DFT results

crystal & space group & functional & total spin moment per formula unit [μB] \\
\hline
Ba$_{6}$V$_{4}$SeS$_{15}$ & R3c & r2SCAN meta-GGA & 0.00 \\
PbO & Pbcm & HSE06 hybrid DFT & 0.00 \\
CrNi$_{2}$Rh & P4/mmm & OFR2 & 1.49 \\
HfGeTe & P4/nmm & r2SCAN+rVV10 & 0.00 \\
Cu2ZrSe2S & C2/m & r2SCAN meta-GGA & 0.00 \\
AgCuGa$_{2}$Se$_{4}$ & I$\bar{4}$ & r2SCAN meta-GGA & 0.00 \\
BaRuPF & P4/nmm & DFT (PBE) & 0.00 \\
CdAsP & I2$_{1}$2$_{1}$2$_{1}$ & r2SCAN+rVV10 & 0.00 \\
Zr$_{3}$CdO & Cmcm & r2SCAN meta-GGA & 0.00 \\
Na$_{2}$ZnNiO$_{4}$ & C2/c & r2SCAN meta-GGA & 0.00 \\
ZrCoP & Pnma & r2SCAN meta-GGA & 0.00 \\
Na$_{2}$InAlTe$_{4}$ & I$\bar{4}$ & HSE06+D3 & 0.00 \\
KCu$_{6}$Se$_{2}$ & P4/mmm & r2SCAN meta-GGA & 0.00 \\
FeGaRh2O6 & P-6m2 & r2SCAN+U & 0.00 \\
Mg$_{6}$WMoO$_{12}$ & R$\bar{3}$ & r2SCAN meta-GGA & 0.00 \\
FePtInO$_{5}$ & P$\bar{1}$ & r2SCAN+U & 0.00 \\